{"compound": "SrBrCl", "space_group": "P-62m", "method": "DFT-r2SCAN", "calculated density [g/cm^3]": 4.08, "atomisation energy per atom [eV/atom]": 4.12}
{"compound": "Cu2Zr2Te5", "space_group": "P-3m1", "system": "spin polarization neglected", "method": "DFT-r2SCAN", "calculated density [g/cm^3]": 6.14, "atomisation energy per atom [eV/atom]": 4.11, "D(EF) [per eV per atom]": 0.215}
{"compound": "Ba5Ca3Nb9O27", "space_group": "Cm", "method": "DFT-r2SCAN", "magnetization M [μ_B/atom]": 0.00}
{"compound": "Li2AlMoO4", "space_group": "P2/c", "method": "r2SCAN+U", "largest site-resolved magnetic moment [μ_B]": 1.47, "magnetic polarization J [T]": 0.00, "energy gain of the FM state over the most stable alternative spin configuration [meV per magnetic atom]": -692}
{"compound": "ScNi2Si2", "space_group": "I4/mmm", "method": "DFT-PBE", "cell volume per atom [Å³ per atom]": 14.0}
{"compound": "KLiSO4", "space_group": "P63", "method": "DFT-PBE", "calculated density [g/cm^3]": 2.27, "energy relative to the most stable decomposition products [meV atom⁻¹]": -11, "atomisation energy per atom [eV/atom]": 4.47, "observed": "density = 2.39 g/cm³ (hexagonal)"}
{"compound": "ZrTiO4", "space_group": "P-4m2", "system": "at 8 GPa", "method": "DFT-PBE", "relative change in volume ΔV/V0 [%]": -4.681}
{"compound": "Nb4Co7Ga2Ge2", "space_group": "Fmm2", "method": "DFT-r2SCAN", "formation enthalpy [eV/atom]": -0.30}